Calculated properties

Q: What does r²SCAN give for trigonal Nb$_4$N$_3$H$_2$ in #164?
A: The conventional cell volume is 87.39 Å³ and the number of formula units Z is 1.

Task: estimate the SevenNet-0 (machine-learned potential) result for tetragonal Sc$_2$BiO$_2$ in #139.
Answer: conventional cell volume 179.5 Å³ and number of atoms in the cell 10

Q: What does r²SCAN give for monoclinic Sc$_2$TiTaN$_4$ in #10?
A: The conventional cell volume is 84.64 Å³ and the number of formula units Z is 1.

Q: What does r2SCAN+rVV10 give for SrPd5Sn3 in Cmcm?
A: The conventional cell volume is 752.0 Å³ and the number of atoms in the cell is 36.

Task: estimate the r2SCAN+rVV10 result for CdTe (cadmium telluride).
Answer: conventional cell volume (8 atoms) 278.5 Å³ and volume per atom 34.81 Å³

Task: estimate the PBE result for 1H-CaAlSi in #187.
Answer: conventional cell volume 67.08 Å³ and number of atoms in the cell 3

Q: What does HSE06 give for orthorhombic LaSeI in #62 (remark: doubtful: the result may have an error that comes from the set-up or the analysis)?
A: The conventional cell volume (Z = 4) is 533.3 Å³.

Task: estimate the r2SCAN+U result for tetragonal CuCrCl$_4$ in #127.
Answer: conventional cell volume 366.1 Å³ and number of formula units Z 2

Task: estimate the r2SCAN+rVV10 result for monoclinic EuSc2Te4 in P2/m, no. 10.
Answer: conventional cell volume (Z = 1) 225.0 Å³

Task: estimate the BEEF-vdW result for TiAl3 in P-1.
Answer: conventional cell volume 63.36 Å³ and number of atoms in the cell 4

Task: estimate the PET-OMAD-S (machine-learned potential) result for cubic CaZnAgIn in #216.
Answer: conventional cell volume (Z = 4) 323.0 Å³

Task: estimate the PBE result for CsMnSb2 in I4/mmm.
Answer: conventional cell volume (Z = 4) 557.9 Å³ and volume per atom 34.87 Å³